{"compound": "Ca5ZnO6", "space_group": "C2, No. 5", "method": "r2SCAN+rVV10", "heat of formation [eV atom⁻¹]": -2.96}